{"formula": "Mo₈ScY₇F₄₈", "sg": "R3̄, no. 148", "xc": "r2SCAN+U", "remark": "the magnetic order is undecided", "maximum atomic magnetic moment μ_max [Bohr magnetons]": 1.76, "volume magnetization μ_0M [T]": 0.00, "energy by which FM order is favored over the best competing order [meV per magnetic atom]": 0.0}
{"formula": "TaIr₃Ni₂O₁₂", "sg": "Cmmm, no. 65", "xc": "r2SCAN meta-GGA", "maximum atomic magnetic moment μ_max [Bohr magnetons]": 1.53, "volume magnetization μ_0M [T]": 0.00, "modulus of the electron spin polarization P(E_F) [%]": 0.00, "energy by which FM order is favored over the best competing order [meV per magnetic atom]": -58}
{"formula": "MoKCs₂Cl₆", "sg": "Fm3̄m, no. 225", "xc": "HSE06 hybrid DFT", "maximum atomic magnetic moment μ_max [Bohr magnetons]": 2.08, "volume magnetization μ_0M [T]": 0.00, "energy by which FM order is favored over the best competing order [meV per magnetic atom]": -2}
{"formula": "FeMn₃As₂", "sg": "P4mm, no. 99", "xc": "r2SCAN meta-GGA", "maximum atomic magnetic moment μ_max [Bohr magnetons]": 3.87, "volume magnetization μ_0M [T]": 0.78, "modulus of the electron spin polarization P(E_F) [%]": 29, "energy by which FM order is favored over the best competing order [meV per magnetic atom]": -67.8}
{"formula": "Ag₃F₈", "sg": "P2₁/c, no. 14", "xc": "r2SCAN meta-GGA", "remark": "the magnetic order is undecided", "maximum atomic magnetic moment μ_max [Bohr magnetons]": 0.54, "volume magnetization μ_0M [T]": 0.08}
{"formula": "V₂Nb₂Ta₃S₂", "sg": "I4/mmm, no. 139", "xc": "r2SCAN meta-GGA", "remark": "the magnetic order is undecided", "maximum atomic magnetic moment μ_max [Bohr magnetons]": 0.79, "volume magnetization μ_0M [T]": 0.00, "modulus of the electron spin polarization P(E_F) [%]": 0.00, "energy by which FM order is favored over the best competing order [meV per magnetic atom]": -3.3}
{"formula": "Cu₂As₂O₇", "sg": "C2/m, no. 12", "xc": "r2SCAN meta-GGA", "maximum atomic magnetic moment μ_max [Bohr magnetons]": 0.69, "volume magnetization μ_0M [T]": 0.00, "energy by which FM order is favored over the best competing order [meV per magnetic atom]": -23}
{"formula": "NiCuO₂", "sg": "C2/m, no. 12", "xc": "r2SCAN+U", "maximum atomic magnetic moment μ_max [Bohr magnetons]": 1.65, "volume magnetization μ_0M [T]": 0.00, "energy by which FM order is favored over the best competing order [meV per magnetic atom]": -102}